Computed values

With r²SCAN, we obtain for fergusonite LaNbO4 in C2/c a n(O 2p) per atom summed over filled states of 4.8 and a centre of gravity of the occupied O 2p states with respect to the top of the valence band of -1.86 eV.
With r²SCAN, we obtain for Y3Pt4Ge4 in Immm a n(Y 4d) per atom summed over filled states of 2.1, a centroid of the occupied Y 4d PDOS (EF = 0) of -2.98 eV, a n(Pt 5d) per atom summed over filled states of 9.0, a centroid of the occupied Pt 5d PDOS (EF = 0) of -3.83 eV, a n(Ge 4s) per atom summed over filled states of 1.4 and a centroid of the occupied Ge 4s PDOS (EF = 0) of -9.44 eV.
With r²SCAN, we obtain for La2Mn3IrSi4 in P-4m2 a n(La 5d) per atom summed over filled states of 2.3, a centroid of the occupied La 5d PDOS (EF = 0) of -3.03 eV, a n(La 4f) per atom summed over filled states of 0.2, a centroid of the occupied La 4f PDOS (EF = 0) of -2.22 eV, a n(Mn 3d) per atom summed over filled states of 5.6 and a centroid of the occupied Mn 3d PDOS (EF = 0) of -3.34 eV.
Calculations on Sc3Ni2Ge3 in Cmcm with r²SCAN yield a n(Sc 3d) per atom summed over filled states of 1.9, a centroid of the occupied Sc 3d PDOS (EF = 0) of -2.18 eV, a n(Ni 3d) per atom summed over filled states of 8.9, a centroid of the occupied Ni 3d PDOS (EF = 0) of -2.26 eV, a n(Ge 4s) per atom summed over filled states of 1.4 and a centroid of the occupied Ge 4s PDOS (EF = 0) of -9.20 eV.